DFT results

Task: estimate the r²SCAN+rVV10 result for cubic Ca3SbCl9 (Pm-3m, cubic).
Answer: unit cell volume (Z = 1) 310.3 Å³

Q: What does DFT-r2SCAN give for cubic Th3Cu3Sb4 (I-43d, cubic)?
A: The unit cell volume is 929.2 Å³ and the number of formula units Z is 4.

Task: estimate the HSE06+D3(BJ) result for monoclinic As2Se2IBr (Pm, monoclinic).
Answer: unit cell volume 160.3 Å³ and number of formula units Z 1

Q: What does MACE-MPA-0 (machine-learned potential) give for Pb2TiSnO6 (P4mm)?
A: The unit cell volume is 135.6 Å³, the number of atoms in the cell is 10 and the volume per atom is 13.56 Å³.

Task: estimate the DFT-r2SCAN result for orthorhombic magnesium hydride (Pnma, orthorhombic).
Answer: unit cell volume (12 atoms) 96.88 Å³

Task: estimate the DFT-r2SCAN result for tetragonal Mo2CrB2 (P4/mbm, tetragonal).
Answer: unit cell volume 105.6 Å³ and number of atoms in the cell 10

Q: What does HSEsol give for LuAl (Pm-3m)?
A: The unit cell volume is 42.55 Å³ and the number of formula units Z is 1.

Q: What does DFT-r2SCAN give for cubic MnPb (P213, cubic)?
A: The unit cell volume (Z = 4) is 178.8 Å³.

Task: estimate the DFT-PBEsol result for orthorhombic InAl4AsSb4 (Imm2, orthorhombic).
Answer: unit cell volume 579.4 Å³ and number of formula units Z 2

Task: estimate the rigid-ion Morse (force field) result for rhombohedral Zn2SnGeO6 (R3, rhombohedral).
Answer: unit cell volume (hexagonal axes) 306.4 Å³ and number of atoms in the cell 30

Task: estimate the r²SCAN+rVV10 result for cubic Hg3CdTe4 (P-43m, cubic).
Answer: unit cell volume 277.8 Å³, number of formula units Z 1 and volume per atom 34.72 Å³

Q: What does DFT-PBE give for cubic cesium telluride (Fm-3m, cubic)?
A: The unit cell volume (Z = 4) is 732.9 Å³.

Task: estimate the DFT-PBE result for trigonal PbSi2 (P3m1, trigonal).
Answer: unit cell volume (6 atoms) 161.7 Å³

Q: What does PET-OMat-S (machine-learned potential) give for hexagonal ThIrCd (P-62m, hexagonal)?
A: The unit cell volume (Z = 3) is 204.5 Å³.

Task: estimate the PW91 result for hexagonal-diamond germanium (P63/mmc, hexagonal).
Answer: unit cell volume 96.45 Å³ and number of atoms in the cell 4

Task: estimate the DFT-r2SCAN result for HfTaIr2SnBi (P-4m2).
Answer: unit cell volume 125.2 Å³ and number of formula units Z 1